{"formula": "Ca₂MnTcN₄", "sg": "Pmmn, no. 59", "xc": "DFT (r2SCAN)", "average net Bader charge per Ca atom [e]": 1.49, "average net Bader charge per Mn atom [e]": 1.28, "average net Bader charge per Tc atom [e]": 1.69, "average net Bader charge per N atom [e]": -1.48}
{"formula": "LiAgPuS₃", "sg": "P2₁/m, no. 11", "xc": "DFT (r2SCAN)", "unsigned on-site spin magnetic moment (Pu, w/ SOC) [μB]": 3.85}
{"formula": "ordered Sr₁.₅Ca₀.₅Zn", "sg": "P4/mmm, no. 123", "xc": "DFT (r2SCAN)", "remark": "metallic, and in good metals electrons carry most of the heat", "κe (Wiedemann–Franz, 300 K) [W/mK]": 23, "B/G": 1.43, "longitudinal elastic wave velocity (vl) [km/s]": 3.47, "vt [km/s]": 2.09, "average acoustic velocity [km/s]": 2.31, "Debye characteristic temperature [K]": 209, "glass limit of κ_lat [W/mK]": 0.39}
{"formula": "Sb₄B₃N₃", "sg": "P321, no. 150", "xc": "DFT (r2SCAN)", "volume per atom [Å^3/atom]": 21}